Q: What does DFT-PBEsol give for Ti5Mo4Co (P4/mmm, No. 123)?
A: The magnetic moment per atom is 0.03 Bohr magnetons per atom.

Task: estimate the DFT-r2SCAN result for SmScRu2Si2 (Pmn2_1, No. 31).
Answer: ΔH_f -0.85 eV/atom

Task: estimate the DFT-r2SCAN result for Sr2Au3Zn4Al (P-4m2, No. 115).
Answer: unscreened plasma frequency 5.05 eV, v_F,rms 6.53 ×10⁵ m/s, ρλ 14.0 ×10⁻¹⁶ Ω m², min. plasma freq. 3.09 eV, ħω_p (max) 5.78 eV and resistivity × MFP along the best axis 10.7 ×10⁻¹⁶ Ω m²

Task: estimate the DFT-r2SCAN result for YCuSn (P6_3mc, No. 186).
Answer: total DOS at the Fermi energy calculated with SOC 0.12 per eV per atom